DFT results

Crystal; Symmetry; Functional; r2SCAN-calculated average linear thermal expansivity at T = 300 K [10⁻⁶/K]; r²SCAN mean coefficient of linear thermal expansion (CLTE) between 300 and 1000 K [10⁻⁶/K]; Mode-averaged Grüneisen parameter at 300 K calculated with the r²SCAN functional; Constant-volume thermal pressure coefficient at 300 K from the r2SCAN functional [MPa/K]
Mn2VO5; Pnma, no. 62; r2SCAN, quasi-harmonic to first order; 5.1; 6.3; 0.69; 1.80
BaCaO2; R-3m, no. 166; r2SCAN, quasi-harmonic to first order; 15.0; 16.0; 1.84; 3.94